## HgS [P63mc]
optB88-vdW results
cell volume (Z = 6): 328.1 Å³

## La2Al2Ge [Cmcm]
r2SCAN meta-GGA results
unit-cell volume: 518.1 Å³
number of formula units Z: 4